Calculated properties

PBEsol run on tetragonal RuPd [P4/mmm] finished: density ρ = 12.40 g cm⁻³, mean nearest-neighbor separation = 2.671 angstrom, average distance between Pd and its 12 nearest neighbours = 2.699 angstrom, average distance between Ru and its 12 nearest neighbours = 2.699 angstrom